Simulation summary

[r2SCAN] LaHfNS2 (Pnma): volume per atom = 19.6 Å³ per atom
[PBE] NiRuSi4 (P4/mmm): average DOS within approximately ±0.2 eV of the Fermi level = 0.365 states/eV per atom
[vdW-DF3-opt2] AlNa3As2 (Ibam): mass density = 2.84 g/cc, energy above the convex hull of competing phases = -32 meV atom⁻¹; vs lab value: density 2.8 g/cm³ (orthorhombic, calculated from lattice parameters, X-ray)
[HSEsol] ordered ThSe0.5S2.5 (Pm), 2D slab, 2-layer-thick film (remark: doubtful): CBM depth below vacuum = 4.18 eV